Computed values

- In₄Rh₄Y [R3̄m, no. 166]: DFT (r2SCAN) unit cell volume (hexagonal axes, 27 atoms) 506.0 Å³
- PdNi₂ [Immm, no. 71]: DFT (r2SCAN) unit cell volume (6 atoms) 72.90 Å³
- Ag₃O₂ [R3̄m, no. 166]: DFT (PBEsol) unit cell volume (hexagonal axes, 15 atoms) 239.0 Å³, volume per atom 15.94 Å³
- ordered CdTe₀.₂₅Se₀.₇₅ [P4̄3m, no. 215]: SevenNet-0 (machine-learned potential) unit cell volume 251.8 Å³, number of atoms in the cell 8